Calculated properties

r2SCAN+U predicts that TaV2O6 in Pc has a largest atomic moment of 1.43 μB, a magnetisation of 0.36 T and a lead of parallel spins over the best other order of 6 meV per magnetic atom.
AM05 gives Zr2Ta3Al in Cmmm (remark: doubtful: it includes the strain energy of another functional's geometry) an energy of mixing from Ta5Al and Zr5Al in the Cmmm structure of 113.9 meV/atom.
PBEsol predicts that Li2BaI4 in C2/m (remark: doubtful: two programs disagree under PBEsol) has a hole mass (harmonic mean over directions) of 1.113 m_e.
In experiments on ErFe4B (P6/mmm), the saturation moment per atom is 0.347 μB (CeCo4B type, 4.2 K). r2SCAN predicts that ErFe4B in P6/mmm (remark: 4f moments left out) has a largest atomic moment of 2.78 μB, a magnetisation of 1.26 T, a size of the spin polarisation at Fermi level of 9 % and a lead of parallel spins over the best other order of 26 meV per magnetic atom.
r2SCAN predicts that Ti5NiRh4 in P4/mmm has a plasma frequency of 4.56 eV, a rms Fermi velocity of 3.29 ×10⁵ m/s, a resistivity times mean free path of 8.29 ×10⁻¹⁶ Ω m², a lowest plasma frequency of 2.96 eV, a highest plasma frequency of 5.17 eV and a resistivity times mean free path along best axis of 6.42 ×10⁻¹⁶ Ω m².
HSE06 with spin–orbit coupling predicts that the In0.25Al0.125Ga0.625As/Al0.25Ga0.75As0.75Sb0.25 heterojunction on a (001) GaAs substrate has an electron barrier from the first layer into the second of 0.348 eV, a hole barrier from the first layer into the second of -0.237 eV, a calculated first layer's gap of 1.16 eV and a calculated second layer's gap of 1.27 eV.
r2SCAN+U gives KNiRhF6 in Imma an electron density of states mass of 8.4 m_e, an effective density of conduction states at 300 K of 6.1e+20 per cm³, a distance to the next conduction band of its spin of 0.69 eV, a hole mass of 6.2 m_e, a hole density of states mass of 10 m_e and an effective density of valence states at 300 K of 8.5e+20 per cm³.
r2SCAN predicts that Rh4AlSi3 in R3 has an elastic constant (C15) of -6.6 GPa.